DFT results

* Mo2Rh3Pt3 in P-6m2: r²SCAN electronic DOS at the Fermi energy 1.16 per eV per atom
* ScPd2In2 in No. 164: HSE atomic volume 20.0 Å³ per atom